DFT results

- cubic Ba2AuBi [Fm-3m]: DFT-PBEsol (remark: without LO-TO splitting) maximum zone-center phonon frequency (no LO-TO splitting) 86 cm-1
- Y4RuAg3 [P4/mmm]: PET-OMat-S (machine-learned potential) (remark: without LO-TO splitting) maximum zone-center phonon frequency (no LO-TO splitting) 194 cm-1
- orthorhombic Nb2Ni3 [Immm]: DFT-r2SCAN (remark: without LO-TO splitting) maximum zone-center phonon frequency (no LO-TO splitting) 245 cm-1
- tetragonal Ag2IrF6 [P42/mnm]: DFT-r2SCAN (remark: has imaginary modes; without LO-TO splitting) maximum zone-center phonon frequency (no LO-TO splitting) 570 cm-1
- tetragonal ZrNiCuSi2 [I-4m2]: SevenNet-0 (machine-learned potential) (remark: without LO-TO splitting) maximum zone-center phonon frequency (no LO-TO splitting) 510 cm-1
- orthorhombic Fe5Co6Ga [Cmmm]: DFT-r2SCAN (remark: without LO-TO splitting) maximum zone-center phonon frequency (no LO-TO splitting) 307 cm-1
- monoclinic GaC4N2H4Cl3 [C2/c]: r2SCAN+rVV10 (remark: without LO-TO splitting) maximum zone-center phonon frequency (no LO-TO splitting) 3207 cm-1
- Ta3As [Pm-3n], on the lattice of V3As: MACE-MPA-0 (machine-learned potential) (remark: without LO-TO splitting) maximum zone-center phonon frequency (no LO-TO splitting) 319 cm-1